Within r²SCAN+rVV10, from the elastic constants, trigonal ordered MoTe₀.₅Se₁.₅ [P3m1] is found to have a longitudinal elastic wave velocity of the polycrystalline aggregate of 3.63 km/s, a polycrystalline shear wave velocity vs of 2.19 km/s and a θD from the elastic constants Cij of 236 K.